At the r2SCAN level, Co5RhSc6 in Cmmm shows an elastic modulus c44 of 56.0 GPa, an elastic modulus c55 of 56.1 GPa and an elastic modulus c66 of 76.5 GPa.
At the PET-MAD-S 1.6 (machine-learned potential) level, InN6Sc3Y2 in Pmmm shows a bulk modulus B0 of 174 GPa.